At the DFT (r2SCAN) level, orthorhombic La$_{11}$Ir$_{4}$In$_{9}$ in No. 65 shows a volume of 27.9 Å³/atom.
According to hybrid DFT (HSE06), tetragonal InRuSbO$_{6}$ in No. 102 has a calculated band gap of 2.34 eV.
According to DFT (r2SCAN), NbRu2Ir in P4/mmm has an interband ε2 (3 eV) of 31 and an interband ε2 (5 eV) of 12.
According to hybrid DFT (HSE06), tetragonal CaMg$_{2}$Pt$_{3}$ in No. 123 (fixed CaMg$_{2}$Au$_{3}$ cell) (remark: without LO-TO splitting) has a top optical phonon of 248 cm-1.
At the r2SCAN+rVV10 with dielectric-dependent hybrid r2SCAN band edges level, AlInAs$_{2}$ (100) (P$\bar{4}$m2) [zincblende (110)] on InGaAs$_{2}$ (112) (P$\bar{4}$m2) [zincblende (110)], fit 3 (remark: not checked against measurements) shows a valence offset (film less substrate) of -0.30 eV and a conduction offset (film less substrate) of 0.70 eV.
According to r2SCAN+U, tetragonal Na$_{2}$SrNpF$_{8}$ in No. 119 has a magnetisation of 0.20 T.
At the DFT (r2SCAN) level, orthorhombic Mn$_{2}$Co$_{3}$Zn$_{3}$ in No. 47 shows a log moment slope with log volume of 0.51 and a hydrostatic bulk modulus of 139 GPa.
According to r2SCAN+rVV10, (HfO$_{2}$)$_{0.642}$(Ta$_{2}$O$_{5}$)$_{0.164}$(Al$_{2}$O$_{3}$)$_{0.094}$(ZrO$_{2}$)$_{0.101}$ glass (remark: a learned potential made the glass) has a density of 8.001 g/cm³, a Young's modulus of 130.239 GPa, a mean coordination of the cations of 6.100, a mean bond length of 2.048 Å and a formation energy of -3.452 eV/atom.